Computed values

* trigonal RbScCdF6 (P312, trigonal): r2SCAN meta-GGA volume of the unit cell (Z = 1) 168.6 Å³
* monoclinic InGaB2As4 (Cm, monoclinic): DFT-LDA cell volume V 292.9 Å³, number of formula units Z 2
* triclinic NbIr2 (P-1, triclinic): PET-OMat-S (machine-learned potential) unit cell volume (6 atoms) 93.75 Å³
* tetragonal TbTiPH (P4/nmm, tetragonal): r2SCAN meta-GGA volume of the conventional unit cell 120.5 Å³, number of atoms in the cell 8
* monoclinic La2O(IO3)(IO4) (Pc, monoclinic): r²SCAN+rVV10 unit cell volume (Z = 4) 723.8 Å³, volume per atom 15.08 Å³
* rhombohedral SrCdO2 (R-3m, rhombohedral): DFT-LDA unit cell volume (hexagonal axes, 12 atoms) 170.8 Å³
* rhombohedral LiSc3Pa3S8 (R-3m, rhombohedral): r2SCAN meta-GGA unit cell volume (hexagonal axes, Z = 3) 922.0 Å³
* tetragonal TiVC2 (I41/amd, tetragonal): DFT (PBEsol) volume of the unit cell 148.3 Å³, number of formula units Z 4, volume per atom 9.270 Å³
* orthorhombic TaRuFeZn (Imm2, orthorhombic): r2SCAN meta-GGA (remark: doubtful) unit cell volume 110.6 Å³, number of formula units Z 2, volume per atom 13.83 Å³
* alpha-gallia (R-3c, rhombohedral): r2SCAN meta-GGA volume of the unit cell (hexagonal axes) 289.2 Å³, number of atoms in the cell 30, volume per atom 9.640 Å³
* orthorhombic Ti5Ge (Cmmm, orthorhombic): DFT (PBEsol) unit cell volume (12 atoms) 191.1 Å³, volume per atom 15.92 Å³
* cubic In4As3N (P-43m, cubic): DFT (PBEsol) unit cell volume 195.9 Å³, number of formula units Z 1
* tetragonal RbGeBr2I (P4/mmm, tetragonal): r2SCAN meta-GGA unit cell volume (Z = 1) 177.8 Å³
* CeCl2F6 (C2/m): r²SCAN+rVV10 cell volume V 297.9 Å³, number of atoms in the cell 18
* tetragonal ScCu2 (I4/mmm, tetragonal): r²SCAN+rVV10 unit cell volume (Z = 2) 87.90 Å³, volume per atom 14.65 Å³
* orthorhombic LiZn3Ga (Cmcm, orthorhombic): r²SCAN+rVV10 conventional cell volume 296.4 Å³, number of atoms in the cell 20